HfZr<sub>2</sub>As<sub>3</sub> (Immm, no. 71); DFT-r2SCAN; magnitude of the Zr quadrupole coupling constant 2.98 MHz; highest zero-field quadrupole resonance frequency of the Zr nuclei 0.893 MHz
Cs2VSe3 (Cmcm); r²SCAN+rVV10; magnitude of the V quadrupole coupling constant 10.3 MHz; highest zero-field quadrupole resonance frequency of the V nuclei 2.20 MHz
Ti<sub>2</sub>Fe<sub>2</sub>CoIrAl<sub>2</sub> (P-4m2, no. 115); DFT-r2SCAN; magnitude of the Co quadrupole coupling constant 3.58 MHz; highest zero-field quadrupole resonance frequency of the Co nuclei 0.767 MHz; electric field gradient V<sub>zz</sub> at Al 0.37 ×10²¹ V/m²; EFG asymmetry parameter η at the Al site 0.88; magnitude of the Al quadrupole coupling constant 1.31 MHz; highest zero-field quadrupole resonance frequency of the Al nuclei 0.353 MHz
ZrCrNi<sub>4</sub> (F-43m, no. 216); DFT-r2SCAN; magnitude of the Cr quadrupole coupling constant 1.28 MHz; highest zero-field quadrupole resonance frequency of the Cr nuclei 0.659 MHz; electric field gradient V<sub>zz</sub> at Ni -1.06 ×10²¹ V/m²; EFG asymmetry parameter η at the Ni site 0.22; magnitude of the Ni quadrupole coupling constant 4.15 MHz; highest zero-field quadrupole resonance frequency of the Ni nuclei 2.09 MHz
RbGeSbBr<sub>6</sub> (P312, no. 149); r²SCAN+rVV10; magnitude of the Ge quadrupole coupling constant 1.23 MHz; highest zero-field quadrupole resonance frequency of the Ge nuclei 0.206 MHz; electric field gradient V<sub>zz</sub> at Sb -0.37 ×10²¹ V/m²; EFG asymmetry parameter η at the Sb site 0.00; magnitude of the Sb quadrupole coupling constant 4.88 MHz; highest zero-field quadrupole resonance frequency of the Sb nuclei 1.46 MHz
CuSbS (Pnma, no. 62); DFT-r2SCAN; magnitude of the Sb quadrupole coupling constant 332 MHz; highest zero-field quadrupole resonance frequency of the Sb nuclei 92.6 MHz; electric field gradient V<sub>zz</sub> at S 12.6 ×10²¹ V/m²; EFG asymmetry parameter η at the S site 0.10; magnitude of the S quadrupole coupling constant 21.1 MHz; highest zero-field quadrupole resonance frequency of the S nuclei 10.6 MHz
Pd<sub>3</sub>Sb<sub>2</sub>S<sub>2</sub> (I2<sub>1</sub>3, no. 199); DFT-r2SCAN; magnitude of the S quadrupole coupling constant 0.220 MHz; highest zero-field quadrupole resonance frequency of the S nuclei 0.110 MHz
LuGeO<sub>3</sub>Cl (C2/m, no. 12); DFT-r2SCAN; magnitude of the Ge quadrupole coupling constant 38.9 MHz; highest zero-field quadrupole resonance frequency of the Ge nuclei 6.03 MHz; electric field gradient V<sub>zz</sub> at Cl 1.01 ×10²¹ V/m²; EFG asymmetry parameter η at the Cl site 0.67; magnitude of the Cl quadrupole coupling constant 1.99 MHz; highest zero-field quadrupole resonance frequency of the Cl nuclei 1.07 MHz
CsRbReS<sub>4</sub> (P2<sub>1</sub>/m, no. 11); r²SCAN+rVV10; magnitude of the Rb quadrupole coupling constant 8.40 MHz; highest zero-field quadrupole resonance frequency of the Rb nuclei 4.64 MHz; electric field gradient V<sub>zz</sub> at Re 3.13 ×10²¹ V/m²; EFG asymmetry parameter η at the Re site 0.79; magnitude of the Re quadrupole coupling constant 147 MHz; highest zero-field quadrupole resonance frequency of the Re nuclei 40.2 MHz
Sr<sub>3</sub>AgAl<sub>3</sub>Ge<sub>2</sub> (P-62m, no. 189); DFT-r2SCAN; magnitude of the Ge quadrupole coupling constant 79.4 MHz; highest zero-field quadrupole resonance frequency of the Ge nuclei 13.2 MHz
KAuI<sub>2</sub> (R-3m, no. 166); r²SCAN+rVV10; magnitude of the I quadrupole coupling constant 804 MHz; highest zero-field quadrupole resonance frequency of the I nuclei 241 MHz
Ba(ClO<sub>4</sub>)<sub>2</sub>·3H<sub>2</sub>O (P6<sub>3</sub>/m, no. 176); DFT-r2SCAN; magnitude of the Cl quadrupole coupling constant 0.038 MHz; highest zero-field quadrupole resonance frequency of the Cl nuclei 0.019 MHz
SrNiAuP (P4/nmm, no. 129); DFT-r2SCAN; magnitude of the Ni quadrupole coupling constant 3.49 MHz; highest zero-field quadrupole resonance frequency of the Ni nuclei 1.74 MHz; electric field gradient V<sub>zz</sub> at P 0.24 ×10²¹ V/m²; EFG asymmetry parameter η at the P site 0.00
BaLaInO4 (Pca21); DFT-r2SCAN; magnitude of the La quadrupole coupling constant 69.9 MHz; highest zero-field quadrupole resonance frequency of the La nuclei 14.0 MHz; electric field gradient V<sub>zz</sub> at In 6.35 ×10²¹ V/m²; EFG asymmetry parameter η at the In site 0.23; magnitude of the In quadrupole coupling constant 118 MHz; highest zero-field quadrupole resonance frequency of the In nuclei 19.7 MHz
MgNbPd6 (P4/mmm); DFT-r2SCAN; magnitude of the Nb quadrupole coupling constant 4.93 MHz; highest zero-field quadrupole resonance frequency of the Nb nuclei 0.822 MHz
Zr<sub>2</sub>NiZn<sub>6</sub> (P-3m1, no. 164); DFT-r2SCAN; magnitude of the Ni quadrupole coupling constant 0.512 MHz; highest zero-field quadrupole resonance frequency of the Ni nuclei 0.256 MHz; electric field gradient V<sub>zz</sub> at Zn -1.46 ×10²¹ V/m²; EFG asymmetry parameter η at the Zn site 0.99; magnitude of the Zn quadrupole coupling constant 4.32 MHz; highest zero-field quadrupole resonance frequency of the Zn nuclei 1.14 MHz
Ba<sub>4</sub>Cu<sub>2</sub>Sc<sub>2</sub>O<sub>9</sub> (Fmmm, no. 69); r²SCAN+U; magnitude of the Cu quadrupole coupling constant 39.6 MHz; highest zero-field quadrupole resonance frequency of the Cu nuclei 20.8 MHz; electric field gradient V<sub>zz</sub> at Sc 5.72 ×10²¹ V/m²; EFG asymmetry parameter η at the Sc site 0.36; magnitude of the Sc quadrupole coupling constant 30.4 MHz; highest zero-field quadrupole resonance frequency of the Sc nuclei 6.44 MHz
CoNiSb (P4/nmm, no. 129); DFT-r2SCAN; magnitude of the Co quadrupole coupling constant 12.8 MHz; highest zero-field quadrupole resonance frequency of the Co nuclei 2.74 MHz; electric field gradient V<sub>zz</sub> at Sb -7.97 ×10²¹ V/m²; EFG asymmetry parameter η at the Sb site 0.42; magnitude of the Sb quadrupole coupling constant 105 MHz; highest zero-field quadrupole resonance frequency of the Sb nuclei 30.4 MHz
ZnC<sub>6</sub>H<sub>2</sub>O<sub>4</sub>N<sub>2</sub>·2H<sub>2</sub>O (P-1, no. 2); r²SCAN+rVV10; magnitude of the N quadrupole coupling constant 4.06 MHz; highest zero-field quadrupole resonance frequency of the N nuclei 3.48 MHz
LaNi<sub>4</sub>Ga<sub>8</sub> (I4/mmm, no. 139); DFT-r2SCAN; magnitude of the Ni quadrupole coupling constant 10.1 MHz; highest zero-field quadrupole resonance frequency of the Ni nuclei 5.03 MHz
RbTaTeO<sub>6</sub> (Imma, no. 74); DFT-r2SCAN; magnitude of the Ta quadrupole coupling constant 1567 MHz; highest zero-field quadrupole resonance frequency of the Ta nuclei 328 MHz; electric field gradient V<sub>zz</sub> at Te 10.6 ×10²¹ V/m²; EFG asymmetry parameter η at the Te site 0.43
KLaZnS<sub>3</sub> (Pnma, no. 62); DFT-r2SCAN; magnitude of the La quadrupole coupling constant 34.4 MHz; highest zero-field quadrupole resonance frequency of the La nuclei 6.88 MHz; electric field gradient V<sub>zz</sub> at Zn -3.49 ×10²¹ V/m²; EFG asymmetry parameter η at the Zn site 0.98; magnitude of the Zn quadrupole coupling constant 10.3 MHz; highest zero-field quadrupole resonance frequency of the Zn nuclei 2.74 MHz
InSnVBr6 (P312); r²SCAN+U+rVV10; magnitude of the Br quadrupole coupling constant 165 MHz; highest zero-field quadrupole resonance frequency of the Br nuclei 86.9 MHz
C<sub>7</sub>H<sub>7</sub>ClCuNO<sub>2</sub> (P2<sub>1</sub>/c, no. 14); r²SCAN+rVV10; magnitude of the Cu quadrupole coupling constant 31.1 MHz; highest zero-field quadrupole resonance frequency of the Cu nuclei 17.9 MHz; electric field gradient V<sub>zz</sub> at Cl 8.06 ×10²¹ V/m²; EFG asymmetry parameter η at the Cl site 0.71; magnitude of the Cl quadrupole coupling constant 15.9 MHz; highest zero-field quadrupole resonance frequency of the Cl nuclei 8.61 MHz